monoclinic Sr2I3Cl in C2/m was studied in r²SCAN+rVV10, where its principal EFG component Vzz at the Cl site equals -1.11 ×10²¹ V/m², its quadrupole asymmetry parameter for chlorine equals 0.38, its magnitude of the Cl quadrupole coupling constant equals 2.18 MHz and its highest Cl NQR frequency equals 1.12 MHz.
Within DFT-r2SCAN, rocksalt LiH is found to have a cV(298 K) of 3.35 J g⁻¹ K⁻¹.